First-principles data

Within r2SCAN, orthorhombic CrFe$_5$Pt$_6$ in No. 65 is found to have a total magnetic moment of 14.34 μB per formula unit. Within r2SCAN, Sc3SiO in Pm-3m is found to have a total magnetic moment of 0.00 μB per formula unit. Within r2SCAN, NbNiB3 in Cmcm (remark: the magnetic order is undecided) is found to have a total magnetic moment of 0.2 μB per formula unit. Within r2SCAN, hexagonal Ir$_3$HgB$_2$ in No. 191 is found to have a total magnetic moment of 0.00 μB per formula unit. Within r2SCAN+rVV10, K4PdPtAs4 in C2/m is found to have a total magnetic moment of 0.00 μB per formula unit. tetragonal Y$_8$MgCd$_3$Se$_{16}$ in No. 115 was studied in r2SCAN+rVV10, where its total magnetic moment equals 0.00 μB per formula unit. tetragonal hafnium carbodiimide in No. 136 was studied in r2SCAN, where its total magnetic moment equals 0.00 μB per formula unit. VPdAu in I4mm was studied in r2SCAN, where its total magnetic moment equals 0.00 μB per formula unit. trigonal Mo$_4$Mn$_2$InO$_{17}$ in No. 164 was studied in r2SCAN (remark: another spin order may be lower), where its total magnetic moment equals 7.03 μB per formula unit. PuBr3-type neodymium bromide was studied in rVV10+SOC (remark: other calculations of this phase find no net moment), where its total magnetic moment equals 2.97 μB per formula unit. Within PBEsol, hexagonal CaVB$_4$ in No. 191 is found to have a total magnetic moment of 0.00 μB per formula unit. Within PBE+U, monoclinic K$_6$TiVO$_7$ in No. 7 (remark: another spin order may be lower) is found to have a total magnetic moment of 1.01 μB per formula unit. Within r2SCAN+rVV10, tetragonal TaMoCo$_5$Pt in No. 123 (remark: another spin order may be lower) is found to have a total magnetic moment of 1.98 μB per formula unit. Within r2SCAN+D3(BJ), tetragonal Mo$_4$AlS$_8$ in No. 119 (remark: another spin order may be lower) is found to have a total magnetic moment of 0.98 μB per formula unit. Within r2SCAN, monoclinic Li$_4$ZnTeO$_6$ in No. 5 is found to have a total magnetic moment of 0.00 μB per formula unit. rhombohedral WTe$_7$O$_{24}$ in No. 148 was studied in r2SCAN, where its total magnetic moment equals 0.00 μB per formula unit. tetragonal BaAg$_4$O$_3$ in No. 123 was studied in r2SCAN, where its total magnetic moment equals 0.00 μB per formula unit. Within r2SCAN+rVV10, trigonal Ga$_{37}$As$_{34}$ in No. 143 is found to have a total magnetic moment of 0.00 μB per formula unit. hexagonal YNiCu$_4$ in No. 187 was studied in r2SCAN, where its total magnetic moment equals 0.00 μB per formula unit. Within HSE06, tetragonal VGeO$_4$ in No. 109 (remark: other calculations of this phase find no net moment) is found to have a total magnetic moment of 1.00 μB per formula unit. Pb2NiF6 in I4/mmm was studied in r2SCAN+U+rVV10, where its total magnetic moment equals 0.00 μB per formula unit. TiMn4Al in F-43m was studied in r2SCAN, where its total magnetic moment equals 0.00 μB per formula unit. tetragonal MnCoAl$_2$ in No. 123 was studied in LDA, where its total magnetic moment equals 1.43 μB per formula unit. Within r2SCAN+D4, triclinic (C$_2$H$_5$ON)(As$_4$O$_6$) in No. 2 is found to have a total magnetic moment of 0.00 μB per formula unit.